Computed values

L12 MgAg3 [Pm-3m] by r2SCAN -> electrical resistivity due to phonon scattering at room temperature in the direction of highest conductivity, calculated with r²SCAN 3.02 μΩ-cm